DFT results

Y₂(SeO₃)₂(SeO₄) (C2/c, #15); derived from DFT (r2SCAN); band gap of the r2SCAN run from which G0W0 starts: 4.63 eV